Computed values

| crystal | symmetry | system | theory | result |
|---|---|---|---|---|
| intermetallic LaMgPd4Sn2 | No. 166 | - | DFT (r2SCAN) | La 5d PDOS at EF (states/eV/La atom) 0.86; La 4f PDOS at EF (states/eV/La atom) 0.080; Pd 4d PDOS at EF (states/eV/Pd atom) 0.26; Sn 5s PDOS at EF (states/eV/Sn atom) 0.052; Sn 5p PDOS at EF (states/eV/Sn atom) 0.65 |
| LuCuO2 | R-3m | (01-12) surface, ending in O over LuCu, from the bulk band edges | hybrid DFT (HSE06) | surface electron affinity χ 1.63 eV |
| La2Pt2O5 | P42/m | - | DFT (r2SCAN) | band-gap shift per unit pressure 12.3 meV/GPa; calculated dE_g/d ln V -1.82 eV; calculated V(∂Eg^dir/∂V) -2.24 eV; bulk modulus −V(∂P/∂V) 148 GPa |
| zirconium rhodium arsenide ZrRhAs | No. 216 | calculated at 300 K | DFT (r2SCAN) | 50% thermal conductivity accumulation frequency 101 cm⁻¹; 90% thermal conductivity accumulation frequency 169 cm⁻¹ |